Simulation summary

Q: What does r2SCAN+SOC give for InAg2BaSe4 (I-42m, tetragonal)?
A: The unit cell volume is 438.5 Å³ and the number of atoms in the cell is 16.

Task: estimate the r2SCAN+rVV10 result for ZrGe2O6 (P-31m).
Answer: unit cell volume (9 atoms) 93.51 Å³